First-principles data

According to DFT (r2SCAN), LaZn9Ga3 in C2/m has an EFG Vzz (La) of 2.54 ×10²¹ V/m², a (Vxx − Vyy)/Vzz at the La site of 0.78, an absolute value of the nuclear quadrupole coupling constant of lanthanum of 12.6 MHz and a highest La NQR frequency of 2.53 MHz.
According to r2SCAN+U, Mg14CoCrO16 in P4/mmm has an EFG Vzz (Co) of -5.31 ×10²¹ V/m², a (Vxx − Vyy)/Vzz at the Co site of 0.22, an absolute value of the nuclear quadrupole coupling constant of cobalt of 53.9 MHz, a highest Co NQR frequency of 11.5 MHz, an EFG Vzz (Cr) of -4.16 ×10²¹ V/m² and a (Vxx − Vyy)/Vzz at the Cr site of 0.00.
At the r2SCAN+rVV10 level, RbBeP in Pnma shows an EFG Vzz (Rb) of 3.07 ×10²¹ V/m², a (Vxx − Vyy)/Vzz at the Rb site of 0.45, an absolute value of the nuclear quadrupole coupling constant of rubidium of 9.90 MHz, a highest Rb NQR frequency of 5.12 MHz, an EFG Vzz (Be) of 0.90 ×10²¹ V/m² and a (Vxx − Vyy)/Vzz at the Be site of 0.22.
At the r2SCAN+rVV10 level, CoNbTe5 in Cmcm shows an EFG Vzz (Co) of -1.62 ×10²¹ V/m², a (Vxx − Vyy)/Vzz at the Co site of 0.49, an absolute value of the nuclear quadrupole coupling constant of cobalt of 16.4 MHz, a highest Co NQR frequency of 3.43 MHz, an EFG Vzz (Nb) of -1.71 ×10²¹ V/m² and a (Vxx − Vyy)/Vzz at the Nb site of 0.72.
According to DFT (r2SCAN), BaCaAu2P2 in P-3m1 has an EFG Vzz (Ba) of -5.38 ×10²¹ V/m², a (Vxx − Vyy)/Vzz at the Ba site of 0.00, an absolute value of the nuclear quadrupole coupling constant of barium of 30.7 MHz, a highest Ba NQR frequency of 15.3 MHz, an EFG Vzz (Ca) of 0.00 ×10²¹ V/m² and an EFG Vzz (P) of -6.62 ×10²¹ V/m².
According to r2SCAN+rVV10, Ba4RhI4 in C2/m has an EFG Vzz (Rh) of 10.2 ×10²¹ V/m² and a (Vxx − Vyy)/Vzz at the Rh site of 0.24.
According to DFT (r2SCAN), LaRhAu2 in C2/c has an EFG Vzz (La) of -12.2 ×10²¹ V/m², a (Vxx − Vyy)/Vzz at the La site of 0.57, an absolute value of the nuclear quadrupole coupling constant of lanthanum of 60.9 MHz, a highest La NQR frequency of 12.6 MHz, an EFG Vzz (Rh) of 11.8 ×10²¹ V/m² and a (Vxx − Vyy)/Vzz at the Rh site of 0.81.
At the r2SCAN+rVV10 level, CsC4O3SF9 in P21 shows an EFG Vzz (Cs) of 9.36 ×10²¹ V/m², a (Vxx − Vyy)/Vzz at the Cs site of 0.33, an absolute value of the nuclear quadrupole coupling constant of cesium of 0.776 MHz, a highest Cs NQR frequency of 0.164 MHz, an EFG Vzz (S) of 2.29 ×10²¹ V/m² and a (Vxx − Vyy)/Vzz at the S site of 0.08.
According to DFT (r2SCAN), Y3HfGa12 in P4/mmm has an EFG Vzz (Hf) of -9.15 ×10²¹ V/m², a (Vxx − Vyy)/Vzz at the Hf site of 0.00, an absolute value of the nuclear quadrupole coupling constant of hafnium of 746 MHz and a highest Hf NQR frequency of 160 MHz.
According to DFT (r2SCAN), La3Mg2Pt3In in Amm2 has an EFG Vzz (Mg) of 1.10 ×10²¹ V/m², a (Vxx − Vyy)/Vzz at the Mg site of 0.08, an absolute value of the nuclear quadrupole coupling constant of magnesium of 5.31 MHz, a highest Mg NQR frequency of 1.59 MHz, an EFG Vzz (In) of -1.64 ×10²¹ V/m² and a (Vxx − Vyy)/Vzz at the In site of 0.15.
At the DFT (r2SCAN) level, Ca2Pd2Ga3 in C2/m shows an EFG Vzz (Ca) of -3.04 ×10²¹ V/m², a (Vxx − Vyy)/Vzz at the Ca site of 0.49, an absolute value of the nuclear quadrupole coupling constant of calcium of 3.00 MHz, a highest Ca NQR frequency of 0.626 MHz, an EFG Vzz (Pd) of 9.01 ×10²¹ V/m² and a (Vxx − Vyy)/Vzz at the Pd site of 0.59.
According to DFT (r2SCAN), Cd2OS in P3m1 has an EFG Vzz (O) of -1.83 ×10²¹ V/m², a (Vxx − Vyy)/Vzz at the O site of 0.00, an absolute value of the nuclear quadrupole coupling constant of oxygen of 1.13 MHz, a highest O NQR frequency of 0.340 MHz, an EFG Vzz (S) of 5.50 ×10²¹ V/m² and a (Vxx − Vyy)/Vzz at the S site of 0.00.
At the DFT (r2SCAN) level, Zr3CBi in Cmmm shows an EFG Vzz (C) of 0.23 ×10²¹ V/m² and a (Vxx − Vyy)/Vzz at the C site of 0.08.
At the DFT (r2SCAN) level, TaVPd in P4/nmm shows an EFG Vzz (Ta) of 3.80 ×10²¹ V/m², a (Vxx − Vyy)/Vzz at the Ta site of 0.00, an absolute value of the nuclear quadrupole coupling constant of tantalum of 291 MHz, a highest Ta NQR frequency of 62.4 MHz, an EFG Vzz (V) of 1.37 ×10²¹ V/m² and a (Vxx − Vyy)/Vzz at the V site of 0.00.
At the DFT (r2SCAN) level, Y2Sc2C in P-3m1 shows an EFG Vzz (C) of 0.49 ×10²¹ V/m² and a (Vxx − Vyy)/Vzz at the C site of 0.00.
According to DFT (r2SCAN), CrNiSi in Pnma has an EFG Vzz (Cr) of -1.39 ×10²¹ V/m², a (Vxx − Vyy)/Vzz at the Cr site of 0.24, an absolute value of the nuclear quadrupole coupling constant of chromium of 5.06 MHz, a highest Cr NQR frequency of 2.55 MHz, an EFG Vzz (Ni) of -2.10 ×10²¹ V/m² and a (Vxx − Vyy)/Vzz at the Ni site of 0.68.
At the r2SCAN+rVV10 level, CsBi3S5 in Pnma shows an EFG Vzz (Cs) of -10.9 ×10²¹ V/m², a (Vxx − Vyy)/Vzz at the Cs site of 0.61, an absolute value of the nuclear quadrupole coupling constant of cesium of 0.902 MHz and a highest Cs NQR frequency of 0.186 MHz.
At the DFT (r2SCAN) level, LaAlF6 in R-3m shows an EFG Vzz (La) of 5.28 ×10²¹ V/m², a (Vxx − Vyy)/Vzz at the La site of 0.00, an absolute value of the nuclear quadrupole coupling constant of lanthanum of 26.3 MHz, a highest La NQR frequency of 5.64 MHz, an EFG Vzz (Al) of -0.43 ×10²¹ V/m² and a (Vxx − Vyy)/Vzz at the Al site of 0.00.
At the DFT (r2SCAN) level, Zr6NbZn in Fmmm shows an EFG Vzz (Nb) of 3.40 ×10²¹ V/m², a (Vxx − Vyy)/Vzz at the Nb site of 0.57, an absolute value of the nuclear quadrupole coupling constant of niobium of 26.3 MHz, a highest Nb NQR frequency of 4.27 MHz, an EFG Vzz (Zn) of 0.43 ×10²¹ V/m² and a (Vxx − Vyy)/Vzz at the Zn site of 0.94.
At the DFT (r2SCAN) level, Zr3SnN2 in P63/mmc shows an EFG Vzz (Sn) of -29.2 ×10²¹ V/m², a (Vxx − Vyy)/Vzz at the Sn site of 0.00, an EFG Vzz (N) of -0.35 ×10²¹ V/m², a (Vxx − Vyy)/Vzz at the N site of 0.00, an absolute value of the nuclear quadrupole coupling constant of nitrogen of 0.174 MHz and a highest N NQR frequency of 0.131 MHz.
According to r2SCAN+rVV10, Rb2PtCl6 in Fm-3m has an EFG Vzz (Rb) of 0.00 ×10²¹ V/m², an EFG Vzz (Pt) of 0.00 ×10²¹ V/m², an EFG Vzz (Cl) of 26.9 ×10²¹ V/m², a (Vxx − Vyy)/Vzz at the Cl site of 0.00, an absolute value of the nuclear quadrupole coupling constant of chlorine of 53.1 MHz and a highest Cl NQR frequency of 26.5 MHz.
According to DFT (r2SCAN), Li6Ag5Zn in C2/m has an EFG Vzz (Zn) of 1.33 ×10²¹ V/m², a (Vxx − Vyy)/Vzz at the Zn site of 0.32, an absolute value of the nuclear quadrupole coupling constant of zinc of 3.93 MHz and a highest Zn NQR frequency of 1.16 MHz.
At the DFT (r2SCAN) level, Sr2Cu4SnGe3 in P-4m2 shows an EFG Vzz (Sr) of 2.35 ×10²¹ V/m², a (Vxx − Vyy)/Vzz at the Sr site of 0.21, an absolute value of the nuclear quadrupole coupling constant of strontium of 17.3 MHz, a highest Sr NQR frequency of 2.88 MHz, an EFG Vzz (Sn) of -18.4 ×10²¹ V/m² and a (Vxx − Vyy)/Vzz at the Sn site of 0.00.
According to r2SCAN+U, BaNiCo2F8 in P-1 has an EFG Vzz (Ba) of 18.3 ×10²¹ V/m², a (Vxx − Vyy)/Vzz at the Ba site of 0.76, an absolute value of the nuclear quadrupole coupling constant of barium of 105 MHz, a highest Ba NQR frequency of 57.2 MHz, an EFG Vzz (Ni) of -2.14 ×10²¹ V/m² and a (Vxx − Vyy)/Vzz at the Ni site of 0.40.